{"formula": "Ba₃(BO₃)P", "sg": "P6₃/mmc", "case": "C-on-P substitution (C_{P}), in the growth that favours it most", "xc": "r²SCAN with HSE06 band edges", "energy of defect formation with the Fermi level at the gap centre [eV]": 3.06}